Simulation summary

We ran r²SCAN+U on orthorhombic O₆TiVZr (Pca2₁) and found that its ΔE_f is -3.2 eV per atom.
When holes in C (R-3m) is calculated with r²SCAN + SOC (remark: The undoped crystal's own electrons and holes change the coefficient by 10 μV/K or more up to 10²⁰ per cm³ at 300 K, up to 10²⁰ at 600 K and up to 10²⁰ at 900 K, and the second set's often at heavier doping and lower temperature too. Those values, of which some even have their sign reversed, hang on the overlap, and on giving electrons and holes the same relaxation time. r2SCAN can close a real gap. HSE06 gives these bands no gap), the Seebeck coefficient (1e+18 cm⁻³ doping, 600 K) is -3 μV/K, the Seebeck coefficient (1e+19 cm⁻³ doping, 600 K) is 3 μV/K, the Seebeck coefficient (1e+20 cm⁻³ doping, 600 K) is 50 μV/K and the Seebeck coefficient (1e+21 cm⁻³ doping, 600 K) is 34 μV/K.
We ran HSE on triclinic Ac₂FeNpO₈ (P-1) and found that its calculated VBM–CBM gap is 2.2 eV.
We ran r²SCAN on PuCoSb (F-43m) and found that its energy above the ground-state hull is 126 meV/atom, its E_coh is 4.06 eV per atom, its D_calc is 10.81 g/cm^3 and its formation energy per atom including spin-orbit coupling is -0.567 eV per atom.
When orthorhombic AuRb₃Si₄ (Pmmn) is calculated with r²SCAN, the ⟨V_Bader⟩(Rb) is 31.3 Å^3, the ⟨V_Bader⟩(Au) is 31.8 Å^3 and the ⟨V_Bader⟩(Si) is 32.6 Å^3.
When rhombohedral Ba₂BiHgO₆ (R-3) is calculated with r²SCAN, the net magnetic moment μ is 0.0 μB/atom.
We ran r²SCAN+rVV10 with HSE06 band edges on NbAu₂(10-10) deposited on InN(10-10) (remark: this method failed a lab check: a barrier's change between two metals on one substrate) and found that its electron barrier height is -0.80 eV and its hole barrier height is 1.48 eV.
We ran r²SCAN on monoclinic C₄Nb₂TaTi (P2/m) and found that its N(E_F) including spin-orbit coupling is 0.34 per eV per atom and its atomization energy per atom with SOC is 7.68 eV per atom.
When uvarovite garnet Ca₃Cr₂O₁₂Si₃ is calculated with r²SCAN+U, the specific heat capacity at room temperature is 0.685 J g⁻¹ K⁻¹.
We ran r²SCAN on orthorhombic titanium oxysulfate (Pnma) and found that its net magnetic moment μ is 0.0 μB/atom.
When orthorhombic CH₅FO₄PSc (P2₁2₁2₁) is calculated with r²SCAN and r²SCAN+rVV10, the ω_LO,max is 3665 cm-1.
We ran r²SCAN + SOC on electrons in orthorhombic BFN₂Sr₂ (Pnma) and found that its Seebeck coefficient (1e+18 cm⁻³ doping, 600 K) is -487 μV/K, its Seebeck coefficient (1e+19 cm⁻³ doping, 600 K) is -292 μV/K and its Seebeck coefficient (1e+20 cm⁻³ doping, 600 K) is -122 μV/K.
We ran r²SCAN on Zr2Mo3Co (R-3m) and found that its width of the magnon spectrum is 171 meV.
We ran PET-OMat-S (machine-learned potential) on tetragonal Ag₄Au (I4/m) and found that its lowest Γ-point phonon frequency excluding acoustic modes (imaginary reported as negative) is 79.93 cm-1.
When orthorhombic Cs₄O₁₃U₂V₂ (Pmmn) is calculated with r²SCAN, the bulk modulus divided by modulus of rigidity is 1.83, the longitudinal wave speed c_L is 3.33 km s⁻¹, the v_t is 1.87 km s⁻¹, the mean sound velocity v_m is 2.08 km s⁻¹, the characteristic Debye temperature Θ is 230 K and the glass limit of κ_lat is 0.54 W/(m·K).
When CrPtGa (Cm) is calculated with r²SCAN, the elastic constant C44 is 95.1 GPa, the elastic constant C55 is 55.4 GPa, the elastic constant C66 is 83.6 GPa, the elastic constant C15 is -2.5 GPa, the elastic constant C25 is -8.4 GPa and the elastic constant C35 is -11.4 GPa.